Computed values

CsZnScF6 (space group P312, #149) by r²SCAN+SOC → unit cell volume (9 atoms) 168.2 Å³, volume per atom 18.69 Å³
BiSc2RuO8 (space group Cmmm, #65) by r²SCAN → unit-cell volume 292.1 Å³, number of atoms in the cell 24
BaInAlSe4 (space group I222, #23) by r²SCAN+rVV10 → unit cell volume (Z = 2) 415.9 Å³, volume per atom 29.71 Å³
AgNi3Cu2 (space group P-3m1) by PBEsol → conventional cell volume 140.3 Å³, number of formula units Z 2
SnSi5C6 (space group Pmm2, #25) by r²SCAN → volume of the unit cell 133.8 Å³, number of formula units Z 1
MgTaVCoIr2Sb3 (space group Cm, #8) by r²SCAN → cell volume 336.1 Å³, number of formula units Z 2
ScTaTiFe3 (space group I4/mmm, #139) by HSE06 → unit cell volume 332.5 Å³, number of formula units Z 4
SrCaZnAs2 (space group Cmc21, #36) by r²SCAN → cell volume V (20 atoms) 501.6 Å³, volume per atom 25.08 Å³
Cd4HgSTe4 (space group R3m, #160) by r²SCAN → cell volume (hexagonal axes) 996.1 Å³, number of formula units Z 3, volume per atom 33.20 Å³
V4ZnAlC2 (space group P-6m2, #187) by PBEsol → unit cell volume (8 atoms) 93.42 Å³
HfSiO4 (hafnium silicate) (space group F-43m, #216) by PET-OMAD-S+D3(BJ) (machine-learned potential) → cell volume V (24 atoms) 547.4 Å³, volume per atom 22.81 Å³
Ba2Sc2AsP (space group Imma, #74) by HSE03 → volume of the unit cell 789.2 Å³, number of atoms in the cell 24
Tl4SbBi3 (space group P-43m, #215) by HSE06 → unit cell volume 319.1 Å³, number of atoms in the cell 8, volume per atom 39.88 Å³
HfPd (space group P4/nmm) by SOGGA → unit cell volume (4 atoms) 70.01 Å³
V2NiCu (space group P4/mmm, #123) by r²SCAN → cell volume 48.44 Å³, number of atoms in the cell 4
Fe2CoCu (space group Cmcm, #63) by EAM (force field) → unit cell volume (Z = 4) 187.3 Å³
BaCoWSnO6 (space group F-43m, #216) by PBEsol → unit cell volume (40 atoms) 504.4 Å³, volume per atom 12.61 Å³
Al2HfTe5 (space group C2/m) by r²SCAN+rVV10 → conventional cell volume (160 atoms) 5155 Å³
InGa3N4 (space group P-4m2, #115) by SCAN → unit cell volume (8 atoms) 98.68 Å³
ScBi2TiO6 (space group R3, #146) by SevenNet-l3i5 (machine-learned potential) → volume of the conventional unit cell (hexagonal axes) 402.2 Å³, number of atoms in the cell 30
La9Sc7O24 (space group P-1, #2) by r²SCAN → unit cell volume 553.6 Å³, number of atoms in the cell 40
Ti2WAu (space group Ama2, #40) by PBEsol → conventional cell volume (Z = 4) 253.5 Å³
Nb5Mo (space group P4/mmm, #123) by r²SCAN → cell volume V 105.2 Å³, number of formula units Z 1
Pd3Cd2 (space group I4/mmm, #139) by HSE06 → unit cell volume 166.7 Å³, number of formula units Z 2